Calculated properties

Crystal, Symmetry, Functional, Result
hexagonal YSnO2N, No. 185, r2SCAN, hole effective mass in the ab plane 6.0 mₑ; c-axis hole effective mass 1.7 mₑ
K2Cu4Sc4S9, C2/m, r2SCAN, hole effective mass along b 0.37 mₑ; hole effective mass at 14° from the c axis 1.5 mₑ; mh at 14° to the (100) plane normal 2.3 mₑ
monoclinic (NH4)2Fe3(P2O7)2·2H2O, No. 14, r²SCAN+U+rVV10, hole effective mass along b 14 mₑ
orthorhombic iron indium oxide (FeInO3), No. 62, r²SCAN+U, mh* (∥ a) 0.70 mₑ; c-axis hole effective mass 1.1 mₑ; hole effective mass along b 30 mₑ